First-principles data

| crystal | symmetry | case | functional | core-electron binding energy (CEBE) measured from the VB top [eV] |
|---|---|---|---|---|
| BaFe2S3 | Pm | Ba 3d5/2 core level | DFT-HSE06 | 776.03 |
| LiNbO3-type zinc metagermanate | R3c | Ge 3d5/2 core level | DFT-HSE06 | 28.64 |